DFT results

With SevenNet-l3i5 (machine-learned potential), we obtain for HfSn2SiO8 (Pmmm) a unit cell volume (Z = 1) of 139.1 Å³.